Calculated properties

Calculations on KPuGe2Br8 in P-1 with r²SCAN+rVV10 yield a splitting between the top valence band and the next same-spin band of 0.16 eV and a magnitude of the VBM offset between spin channels of 0.86 eV.